First-principles data

| Compound | Space group | Theory | Result |
|---|---|---|---|
| SrCu2SiS4 | I-42m, tetragonal | PET-OMAD-S (machine-learned potential) | min. optical phonon freq. at Γ (imag. as negative) 60.69 cm⁻¹; average lattice thermal conductivity at 300 K 1.150 W/m-K; lattice thermal conductivity perpendicular to the c axis at 300 K 1.343 W/m-K; lattice thermal conductivity parallel to c (300 K) 0.764 W/m-K; κl,avg (300 K, no isotope scattering) 1.152 W/m-K |
| RbPdTeO6 | P312, trigonal | r2SCAN | per-atom electron population of the occupied Rb(4p) states 6.0; normalized first moment of the occupied Rb 4p projected density of states about EF -8.06 eV; per-atom electron population of the occupied Pd(4d) states 7.7; normalized first moment of the occupied Pd 4d projected density of states about EF -4.00 eV; per-atom electron population of the occupied Te(5s) states 0.7; normalized first moment of the occupied Te 5s projected density of states about EF -9.18 eV |